Simulation summary

Formula; Symmetry; Theory; Bulk modulus [GPa]
Li2CaI4; C2/m, #12; r²SCAN+rVV10; 15